Calculated properties

* BaAg(SO4)2 (space group P-1): r²SCAN cell volume (12 atoms) 163.7 Å³